First-principles data

Crystal & Space group & System & Theory & Result \\
\hline
half-Heusler NbFeSb & - & under 6 GPa pressure & GGA-PBEsol & average volume per atom 16.5 Å³/atom \\
Cs4CaCdSe4 & I-4 & - & r²SCAN+rVV10 & crystal density 4.42 g/cc; energy relative to the most stable decomposition products 106 meV/atom; atomization energy per atom 3.13 eV/atom \\